Calculated properties

DFT (r2SCAN) gives Sc$_{2}$SbSe in No. 62 a total magnetic moment per formula unit of 0.00 μB.